First-principles data

formula, symmetry, case, experimental value, theory, remark, result
Al2NP, R3m, with the lattice vectors of Ga2NP, -, r²SCAN, -, lowest zone-center optical phonon frequency (negative if imaginary) 91.67 cm-1
ScInGaAl, Pmmm, -, -, HSE06, -, lowest zone-center optical phonon frequency (negative if imaginary) 107.8 cm-1
In4TeSe2S, Cm, -3% biaxial strain in the (100) plane, -, r²SCAN+D3(BJ), -, lowest zone-center optical phonon frequency (negative if imaginary) 39.67 cm-1
In5GaAs2Sb4, C2, "(001) biaxial strain, ε = +3%", -, r²SCAN, -, lowest zone-center optical phonon frequency (negative if imaginary) 45.09 cm-1
WMoO6, R3m, -, -, PBEsol, -, lowest zone-center optical phonon frequency (negative if imaginary) -25.48 cm-1; mean high-frequency relative permittivity 5.941; mean long-wavelength refractive index 2.437
RbBaBO3, C2/m, -, -, SevenNet-0 (machine-learned potential), -, lowest zone-center optical phonon frequency (negative if imaginary) -77.98 cm-1
SnO2, Ibam, -, "SnO2 (rutile, P42/mnm): electronic permittivity 3.92 (low temperature), refractive index 2.006", r²SCAN+D3(BJ), -, lowest zone-center optical phonon frequency (negative if imaginary) -97.32 cm-1; mean high-frequency relative permittivity 3.408; mean long-wavelength refractive index 1.846
Ba2BeN2, I4/mmm, -, -, PBEsol, -, lowest zone-center optical phonon frequency (negative if imaginary) 66.29 cm-1
Cu2GeS2Se, Imm2, -, -, PET-OMAD-S (machine-learned potential), -, lowest zone-center optical phonon frequency (negative if imaginary) 66.15 cm-1
BaHfPb2O6, P4mm, -, -, PBEsol0, -, lowest zone-center optical phonon frequency (negative if imaginary) -98.07 cm-1
CsInW2O8, P-3m1, -, -, r²SCAN, -, lowest zone-center optical phonon frequency (negative if imaginary) -35.73 cm-1; mean high-frequency relative permittivity 2.695; mean long-wavelength refractive index 1.642; refractive index difference ne − no -0.035
Mg2Sc2MoWO8, C2/m, -, -, HSE06, not the ground state, lowest zone-center optical phonon frequency (negative if imaginary) -213.1 cm-1
K3LiO2, Ibam, -, -, r²SCAN+D3(BJ), -, lowest zone-center optical phonon frequency (negative if imaginary) 50.88 cm-1; mean high-frequency relative permittivity 2.891; mean long-wavelength refractive index 1.700
Cd3Hg2Zn3S8, P3m1, "-3% biaxial strain in (0001), no Poisson relaxation", -, Stillinger-Weber (force field), -, lowest zone-center optical phonon frequency (negative if imaginary) 28.87 cm-1
CaInSiH, P3m1, -, -, r²SCAN, -, lowest zone-center optical phonon frequency (negative if imaginary) 124.5 cm-1
Nb3V5, Cmmm, -, -, PET-OMat-S (machine-learned potential), -, lowest zone-center optical phonon frequency (negative if imaginary) 33.60 cm-1
V2WIn, P4/mmm, -, -, HSE06, "doubtful: a missing or small moment may come from starting with too little spin, or none", lowest zone-center optical phonon frequency (negative if imaginary) 119.4 cm-1
MgLaAg2Zn2, P-3m1, -, -, SevenNet-0 (machine-learned potential), -, lowest zone-center optical phonon frequency (negative if imaginary) 51.59 cm-1
Pb2HgSn2S5, R-3m, -, -, PBEsol, -, lowest zone-center optical phonon frequency (negative if imaginary) 35.05 cm-1
NaCl-type indium monoselenide, -, "+2.25% biaxial strain in (001), no Poisson relaxation", -, optB88-vdW, -, lowest zone-center optical phonon frequency (negative if imaginary) 67.06 cm-1
Li2HfI6, R-3, -, -, PET-OMat-S+D3(BJ) (machine-learned potential), -, lowest zone-center optical phonon frequency (negative if imaginary) 55.58 cm-1
Ti3S3Se2Te, R3, -, -, r²SCAN+D3(BJ), -, lowest zone-center optical phonon frequency (negative if imaginary) 102.4 cm-1
BeMn3O6, R3, -, -, PET-OMat-S (machine-learned potential), -, lowest zone-center optical phonon frequency (negative if imaginary) 173.9 cm-1
NiInGe, F-43m, -, -, PBEsol, -, lowest zone-center optical phonon frequency (negative if imaginary) 150.0 cm-1; electron-phonon coupling constant λ 0.373; electronic mean free path ℓ at 300 K 11.88 nm
SnGeO4, Cmmm, -, -, LDA, -, lowest zone-center optical phonon frequency (negative if imaginary) 113.5 cm-1
Al4PAsSb2, R3m, -, -, PBEsol, -, lowest zone-center optical phonon frequency (negative if imaginary) 41.87 cm-1
PbSi5C6, P-4m2, -, -, PBEsol, -, lowest zone-center optical phonon frequency (negative if imaginary) 94.45 cm-1
La2Rh, R-3m, -, -, PET-MAD-S 1.6 (machine-learned potential), -, lowest zone-center optical phonon frequency (negative if imaginary) 71.92 cm-1
Os2O5, C2/m, -, -, r²SCAN, -, lowest zone-center optical phonon frequency (negative if imaginary) 141.0 cm-1
WTi4, C2/m, -, -, PBEsol, -, lowest zone-center optical phonon frequency (negative if imaginary) 105.1 cm-1
Y2LuAlO6, R-3, -, -, r²SCAN, -, "lowest zone-center optical phonon frequency (negative if imaginary) 136.4 cm-1; average lattice thermal conductivity at 300 K 5.553 W/m·K; κL perpendicular to c at 300 K 5.931 W/m·K; c-axis component of the lattice thermal conductivity tensor at 300 K 4.798 W/m·K; κl,avg (300 K, no isotope scattering) 5.554 W/m·K"
scandium(III) telluride, R-3, -, -, PBEsol, -, lowest zone-center optical phonon frequency (negative if imaginary) 72.37 cm-1